Simulation summary

| Compound | Space group | Method | Result |
|---|---|---|---|
| chalcopyrite zinc tin nitride | I-42d, tetragonal | LDA | volume of the unit cell 210.5 Å³; number of atoms in the cell 16 |
| monoclinic Sb4S3Te3 | C2/m, monoclinic | LDA | volume of the unit cell 558.4 Å³; number of formula units Z 2; volume per atom 27.92 Å³ |
| trigonal Zn3SSeTe | P3m1, trigonal | Stillinger-Weber (force field) | volume of the unit cell (Z = 1) 143.4 Å³ |
| CrRu3Al2 | Cmmm | r2SCAN | volume of the unit cell 314.6 Å³; number of atoms in the cell 24 |
| tetragonal CaNbNO2 | P4mm, tetragonal | LDA | volume of the unit cell (5 atoms) 64.80 Å³; volume per atom 12.96 Å³ |
| tetragonal TaRu2Al intermetallic | P4/mmm, tetragonal | r2SCAN | volume of the unit cell 58.33 Å³; number of atoms in the cell 4 |
| orthorhombic Ta5Nb4 intermetallic | Fmmm, orthorhombic | PET-MAD-S 1.6 (machine-learned potential) | volume of the unit cell (Z = 4) 655.9 Å³ |
| monoclinic La3Al4Sn2 intermetallic | C2/m, monoclinic | SevenNet-0 (machine-learned potential) | volume of the unit cell (18 atoms) 475.2 Å³; volume per atom 26.40 Å³ |